DFT results

With DFT-r2SCAN, we obtain for tetragonal CuGaSnS4 (#82) a band gap pressure coefficient of 52.4 meV/GPa, a theoretical slope of E_g versus the natural logarithm of volume of -2.34 eV, a theoretical volume deformation potential of the minimum direct band gap of -2.34 eV and a bulk modulus (K) of 44.7 GPa.
Calculations on monoclinic Sr2Mn(OH)6 (#14) with r²SCAN+U yield a band gap pressure coefficient of 51.7 meV/GPa, a theoretical slope of E_g versus the natural logarithm of volume of -2.79 eV, a theoretical volume deformation potential of the minimum direct band gap of -2.89 eV, a log-log slope of magnetic moment versus volume of 0.01 and a bulk modulus (K) of 54.0 GPa.
Calculations on PdCrGeO6 (P42nm) with DFT-r2SCAN yield a band gap pressure coefficient of 3.9 meV/GPa, a theoretical slope of E_g versus the natural logarithm of volume of -0.96 eV, a theoretical volume deformation potential of the minimum direct band gap of -0.89 eV, a log-log slope of magnetic moment versus volume of 0.43 and a bulk modulus (K) of 248 GPa.
Calculations on tetragonal BiCoIrO6 (#102) with r²SCAN+U yield a band gap pressure coefficient of 35.2 meV/GPa, a theoretical slope of E_g versus the natural logarithm of volume of -5.71 eV, a log-log slope of magnetic moment versus volume of 0.40 and a bulk modulus (K) of 162 GPa.
With DFT-r2SCAN, we obtain for CuInCr4Se8 (F-43m) a band gap pressure coefficient of -14.4 meV/GPa, a theoretical slope of E_g versus the natural logarithm of volume of 1.09 eV, a theoretical volume deformation potential of the minimum direct band gap of 1.10 eV, a log-log slope of magnetic moment versus volume of 0.51 and a bulk modulus (K) of 75.5 GPa.
Calculations on monoclinic C9H10O3 (#4) with r²SCAN+rVV10 yield a band gap pressure coefficient of -132 meV/GPa, a theoretical slope of E_g versus the natural logarithm of volume of 1.59 eV, a theoretical volume deformation potential of the minimum direct band gap of 1.46 eV and a bulk modulus (K) of 12.1 GPa.
With DFT-r2SCAN, we obtain for orthorhombic AgInTiS3 (#63) a band gap pressure coefficient of -37.7 meV/GPa, a theoretical slope of E_g versus the natural logarithm of volume of 2.03 eV, a theoretical volume deformation potential of the minimum direct band gap of 2.03 eV and a bulk modulus (K) of 53.9 GPa.
Calculations on cubic ruthenium ditelluride (#205) with DFT-r2SCAN yield a band gap pressure coefficient of -17.8 meV/GPa, a theoretical slope of E_g versus the natural logarithm of volume of 2.14 eV, a theoretical volume deformation potential of the minimum direct band gap of 0.98 eV and a bulk modulus (K) of 120 GPa.
Calculations on triclinic C19H24N4O2 (#1) with r²SCAN+rVV10 yield a band gap pressure coefficient of -80.4 meV/GPa, a theoretical slope of E_g versus the natural logarithm of volume of 1.05 eV, a theoretical volume deformation potential of the minimum direct band gap of 1.07 eV and a bulk modulus (K) of 13.0 GPa.
Calculations on moschelite (mercurous iodide) (#139) with r²SCAN+rVV10 yield a band gap pressure coefficient of -300 meV/GPa, a theoretical slope of E_g versus the natural logarithm of volume of 5.11 eV, a theoretical volume deformation potential of the minimum direct band gap of 2.02 eV and a bulk modulus (K) of 17.0 GPa. Experimentally, it has a bulk modulus of 19.79 GPa (tetragonal, 298 K, adiabatic, Hill average of single-crystal elastic constants, ultrasonic pulse).
Calculations on CuAlBr4 (P-42c) with r²SCAN+rVV10 yield a band gap pressure coefficient of 98.6 meV/GPa, a theoretical slope of E_g versus the natural logarithm of volume of -1.72 eV, a theoretical volume deformation potential of the minimum direct band gap of -1.85 eV and a bulk modulus (K) of 17.4 GPa.
With r²SCAN+U, we obtain for phosphophyllite (Zn2Fe(PO4)2·4H2O) a band gap pressure coefficient of 13.5 meV/GPa, a theoretical slope of E_g versus the natural logarithm of volume of -0.76 eV, a theoretical volume deformation potential of the minimum direct band gap of -0.88 eV, a log-log slope of magnetic moment versus volume of 0.00 and a bulk modulus (K) of 56.4 GPa.
Calculations on monoclinic MnZrTe3 (#11) with r²SCAN+rVV10 yield a band gap pressure coefficient of -28.8 meV/GPa, a theoretical slope of E_g versus the natural logarithm of volume of 1.53 eV, a theoretical volume deformation potential of the minimum direct band gap of 0.53 eV, a log-log slope of magnetic moment versus volume of 0.18 and a bulk modulus (K) of 53.1 GPa.
Calculations on monoclinic GaGeS3 (#12) with r²SCAN+rVV10 yield a band gap pressure coefficient of 4.5 meV/GPa, a theoretical slope of E_g versus the natural logarithm of volume of -0.09 eV, a theoretical volume deformation potential of the minimum direct band gap of 0.02 eV and a bulk modulus (K) of 20.0 GPa.
Calculations on Sr3PdGa10O20 (C2/m) with DFT-r2SCAN yield a band gap pressure coefficient of -18.8 meV/GPa, a theoretical slope of E_g versus the natural logarithm of volume of 1.99 eV, a theoretical volume deformation potential of the minimum direct band gap of 2.19 eV and a bulk modulus (K) of 106 GPa.
Calculations on monoclinic CdC5ONH5Cl2 (#15) with r²SCAN+rVV10 yield a band gap pressure coefficient of -96.1 meV/GPa, a theoretical slope of E_g versus the natural logarithm of volume of 2.06 eV, a theoretical volume deformation potential of the minimum direct band gap of 1.94 eV and a bulk modulus (K) of 21.4 GPa.
With r²SCAN+U+rVV10, we obtain for triclinic C7H13FeNO9 (#2) a band gap pressure coefficient of -50.3 meV/GPa, a theoretical slope of E_g versus the natural logarithm of volume of 1.10 eV, a theoretical volume deformation potential of the minimum direct band gap of 0.71 eV, a log-log slope of magnetic moment versus volume of -0.04 and a bulk modulus (K) of 21.9 GPa.
With r²SCAN+rVV10, we obtain for K2ScP2S7 (P-1) a band gap pressure coefficient of 32.8 meV/GPa, a theoretical slope of E_g versus the natural logarithm of volume of -0.79 eV, a theoretical volume deformation potential of the minimum direct band gap of -1.01 eV and a bulk modulus (K) of 24.0 GPa.
Calculations on orthorhombic CaCu2O3 (#59) with DFT-r2SCAN yield a band gap pressure coefficient of 3.3 meV/GPa, a theoretical slope of E_g versus the natural logarithm of volume of -0.21 eV, a theoretical volume deformation potential of the minimum direct band gap of -0.34 eV, a log-log slope of magnetic moment versus volume of -0.02 and a bulk modulus (K) of 64.2 GPa.
With DFT-r2SCAN, we obtain for tetragonal KTl2LuF6 (#87) a band gap pressure coefficient of -16.8 meV/GPa, a theoretical slope of E_g versus the natural logarithm of volume of 0.64 eV, a theoretical volume deformation potential of the minimum direct band gap of 0.30 eV and a bulk modulus (K) of 38.2 GPa.
With r²SCAN+rVV10, we obtain for Sr2SiSe2S2 (P21/m) a band gap pressure coefficient of -55.4 meV/GPa, a theoretical slope of E_g versus the natural logarithm of volume of 2.01 eV, a theoretical volume deformation potential of the minimum direct band gap of 2.01 eV and a bulk modulus (K) of 36.4 GPa.
Calculations on Zn2Sn2Sb3As (C2) with r²SCAN+rVV10 yield a band gap pressure coefficient of 84.1 meV/GPa, a theoretical slope of E_g versus the natural logarithm of volume of -4.46 eV, a theoretical volume deformation potential of the minimum direct band gap of -4.46 eV and a bulk modulus (K) of 53.0 GPa.
Calculations on triclinic C18H16O4S2 (#2) with r²SCAN+rVV10 yield a band gap pressure coefficient of 21.8 meV/GPa, a theoretical slope of E_g versus the natural logarithm of volume of -0.28 eV, a theoretical volume deformation potential of the minimum direct band gap of 0.28 eV and a bulk modulus (K) of 12.8 GPa.
With r²SCAN+U, we obtain for tetragonal Ca2MnF6 (#136) a band gap pressure coefficient of -27.0 meV/GPa, a theoretical slope of E_g versus the natural logarithm of volume of 2.10 eV, a log-log slope of magnetic moment versus volume of 0.00 and a bulk modulus (K) of 77.7 GPa.